Compound	Method	Nonpolar reference energy per atom above the polar state [meV per atom]
wurtzite aluminum arsenide	r2SCAN meta-GGA	322